DFT results

Crystal  Space group  Method  Result
hexagonal Hf2VAl3  P63/mmc, hexagonal  r²SCAN  unit cell volume (12 atoms) 208.8 Å³
rhombohedral titanium(III) fluoride  -  r²SCANh  cell volume (hexagonal axes) 342.0 Å³; number of atoms in the cell 24
HfNbO4  Pc  PET-MAD-S 1.6 (machine-learned potential)  unit cell volume (Z = 2) 134.5 Å³
orthorhombic HfCu  Pmma, orthorhombic  r²SCAN  conventional cell volume (4 atoms) 66.58 Å³; volume per atom 16.65 Å³
tetragonal Y4ScCu5  P4/mmm, tetragonal  r²SCAN  volume of the conventional unit cell (10 atoms) 199.7 Å³; volume per atom 19.97 Å³
rhombohedral Ba2SrMn2O8  R-3m, rhombohedral  MS0  cell volume V (hexagonal axes) 597.4 Å³; number of formula units Z 3
MgTi2N2  P4/nmm  r²SCAN  unit-cell volume (Z = 2) 117.1 Å³
wurtzite magnesium telluride  P63mc, hexagonal  r²SCAN  volume of the conventional unit cell (Z = 2) 134.9 Å³
trigonal cesium aluminum tungstate (CsAlW2O8)  P-3m1, trigonal  r²SCAN  volume of the unit cell 219.7 Å³; number of formula units Z 1
Mo2Co2Al  Immm  r²SCAN  unit cell volume 132.6 Å³; number of atoms in the cell 10; volume per atom 13.26 Å³
MgIrP  Pnma  r²SCAN  volume of the conventional unit cell 177.7 Å³; number of formula units Z 4
tetragonal strontium orthosilicate (Sr2SiO4)  I4/mmm, tetragonal  BEEF-vdW  volume of the unit cell (Z = 2) 174.6 Å³